Calculated properties

compound	symmetry	functional	width of hyperbolic range [eV]	mean interband ε2 from 800 to 2500 nm
LaZn	No. 51	DFT (r2SCAN)	0.00	35
CeZnGeO	No. 129	DFT (r2SCAN)	0.00	36
Pd2AsSe3	No. 12	DFT (r2SCAN)	0.00	52
LaCuC	No. 12	DFT (r2SCAN)	0.00	25
Y2NiRh4B4	No. 69	DFT (r2SCAN)	0.00	27
La2MgIr3Si4	P-4m2	DFT (r2SCAN)	0.00	38
Fe2Zn	No. 63	DFT (r2SCAN)	0.00	25
Ca2NiRh3Ga4	P-4m2	DFT (r2SCAN)	0.00	50
SrCaY2	P4mm	DFT (r2SCAN)	0.00	34
YAg2Zn2	No. 12	DFT (r2SCAN)	0.00	33
Mg6Rh2Pd	No. 164	DFT (r2SCAN)	0.00	36
SrMg4Zn	No. 51	DFT (r2SCAN)	0.00	40